At the GFN1-xTB (tight binding) level, orthorhombic Ga<sub>3</sub>AlAs<sub>4</sub> (space group Amm2) shows a unit cell volume of 374.6 Å³, a number of formula units Z of 2 and a volume per atom of 23.41 Å³. At the r2SCAN level, tetragonal Y<sub>5</sub>RuAu<sub>4</sub> (space group P4/mmm) shows a unit cell volume of 223.1 Å³ and a number of formula units Z of 1. According to PBEsol, wurtzite ZnS (space group P63mc) has a unit cell volume (4 atoms) of 76.68 Å³. According to r2SCAN, rhombohedral SrLi<sub>2</sub>Au<sub>2</sub>Al<sub>2</sub> (space group R-3m) has a unit cell volume (hexagonal axes) of 442.1 Å³ and a number of atoms in the cell of 21. At the PBEsol level, trigonal InScAl<sub>4</sub>N<sub>6</sub> (space group P3m1) shows a unit cell volume (Z = 1) of 142.4 Å³. At the r2SCAN level, monoclinic AcBeUN<sub>3</sub> (space group P2<sub>1</sub>/m) shows a unit cell volume of 181.4 Å³ and a number of formula units Z of 2. At the r2SCAN level, tetragonal CaMgIn<sub>2</sub>Al (space group I-4m2) shows a unit cell volume (Z = 2) of 249.4 Å³. At the r2SCAN level, rhombohedral Li<sub>4</sub>Zr<sub>3</sub>S<sub>8</sub> (space group R-3m) shows a unit cell volume (hexagonal axes) of 920.2 Å³ and a number of atoms in the cell of 45. At the PBEsol level, ilmenite NaBiO<sub>3</sub> (space group R-3) shows a unit cell volume (hexagonal axes, Z = 6) of 435.0 Å³ and a volume per atom of 14.50 Å³. At the PBE+D3(BJ) level, WMoS2Te2 (space group P3m1) shows a unit cell volume of 123.7 Å³ and a number of atoms in the cell of 6. At the PBEsol level, cubic LiAu<sub>2</sub>Al (space group Fm-3m) shows a unit cell volume (16 atoms) of 238.4 Å³ and a volume per atom of 14.90 Å³. At the LDA level, rhombohedral YAl<sub>2</sub>Ga<sub>2</sub>N<sub>5</sub> (space group R3m) shows a unit cell volume (hexagonal axes, Z = 3) of 356.3 Å³ and a volume per atom of 11.88 Å³.